DFT results

Crystal	Symmetry	Theory	Result
Al3 As4 In3 P2	Cm, No. 8	PET-OMAD-S (machine-learned potential)	unit cell volume 587.8 Å³; number of formula units Z 2
Mo1 Nb1 V4	F-43m, No. 216	PET-OMat-S (machine-learned potential)	unit cell volume (Z = 4) 356.0 Å³
ordered Mg0.5Zn0.5O	P3m1, No. 156	PBEsol+D3	unit cell volume (12 atoms) 112.8 Å³
In3 Mg8	C2/m, No. 12	r²SCAN	unit cell volume 491.0 Å³; number of formula units Z 2; volume per atom 22.32 Å³
Ga1 Ge1 Pt1 Ru1	F-43m, No. 216	GGA-PBEsol	unit cell volume 227.3 Å³; number of formula units Z 4
Nb5Ge3	I4/mcm	GGA-PBEsol	unit cell volume 521.5 Å³; number of formula units Z 4
chalcopyrite ZnSiAs2	-	PET-OMAD-S (machine-learned potential)	unit cell volume (16 atoms) 342.2 Å³; volume per atom 21.39 Å³
Cd3 Mg1 Se4	P-4m2, No. 115	HSE	unit cell volume 226.9 Å³; number of formula units Z 1; volume per atom 28.37 Å³
HfFeIrZn	F-43m	GGA-PBEsol	unit cell volume (Z = 4) 228.7 Å³
ordered Hg0.5Zn0.5Se	P3m1, No. 156	GGA-PBEsol	unit cell volume 102.3 Å³; number of atoms in the cell 4; volume per atom 25.58 Å³
Cu2Sb-type MnAlGe	P4/nmm, No. 129	r²SCAN	unit cell volume (Z = 2) 88.98 Å³
F6 In2 Rb1 Y1	R3, No. 146	PET-OMat-S (machine-learned potential)	unit cell volume (hexagonal axes) 703.9 Å³; number of formula units Z 3
BeS	P-3m1	r2SCAN+rVV10	unit cell volume 63.20 Å³; number of formula units Z 2
Ge3 Pb1 S2 Se4 Sn2	Amm2, No. 38	r²SCAN	unit cell volume (Z = 2) 603.5 Å³
Ag5 Hf1	P4/mmm, No. 123	optB88-vdW	unit cell volume 112.5 Å³; number of atoms in the cell 6; volume per atom 18.74 Å³
C6 Hf2 Nb1 Ta3	P-3m1, No. 164	SevenNet-l3i5 (machine-learned potential)	unit cell volume 140.2 Å³; number of formula units Z 1; volume per atom 11.68 Å³
Cd1 Mg1 S2	P4_12_12, No. 92	HSE	unit cell volume 402.6 Å³; number of formula units Z 4
Ba2 Cr1 O6 Pu1	Fm-3m, No. 225	r2SCAN+U	unit cell volume (Z = 4) 569.2 Å³
Pd1 S3 Y4	Cmmm, No. 65	r²SCAN	unit cell volume 351.5 Å³; number of formula units Z 2; volume per atom 21.97 Å³
CsBO2	R-3c	r²SCAN	unit cell volume (hexagonal axes) 1360 Å³; number of atoms in the cell 72
Mo1 Pt1 Ru1 Ta1	Pmmm, No. 47	WC	unit cell volume (Z = 1) 60.83 Å³
Cu1 P2 Pa1	P3m1, No. 156	r²SCAN	unit cell volume (4 atoms) 82.76 Å³; volume per atom 20.69 Å³
SnPt2S3Se3	P3m1	r2SCAN+D3(BJ)	unit cell volume 191.7 Å³; number of atoms in the cell 9
rhombohedral BiAlO3	R3c, No. 161	r2SCAN+rVV10	unit cell volume (hexagonal axes) 329.7 Å³; number of formula units Z 6; volume per atom 10.99 Å³